Simulation summary

At the r2SCAN level, luzonite-type InGa<sub>3</sub>P<sub>4</sub> (space group P-43m) shows an elastic constant (C11) of 128 GPa, an elastic constant (C12) of 58.6 GPa and an elastic constant (C44) of 63.2 GPa.
At the r2SCAN+rVV10 level, Sr<sub>2</sub>CaRh (space group Cmcm) shows an elastic constant (C44) of 8.9 GPa, an elastic constant (C55) of 14.9 GPa and an elastic constant (C66) of 14.2 GPa.
At the r2SCAN+U level, K<sub>2</sub>PbNi(NO<sub>2</sub>)<sub>6</sub> (space group Fm-3) shows an elastic constant (C11) of 83.7 GPa, an elastic constant (C12) of 14.8 GPa and an elastic constant (C44) of 9.7 GPa.
At the r2SCAN+rVV10 level, C4H8N10O4 (space group P21/c) shows an elastic constant (C11) of 24.8 GPa, an elastic constant (C12) of 18.3 GPa, an elastic constant (C13) of 17.7 GPa, an elastic constant (C22) of 76.8 GPa, an elastic constant (C23) of 30.9 GPa and an elastic constant (C33) of 40.7 GPa.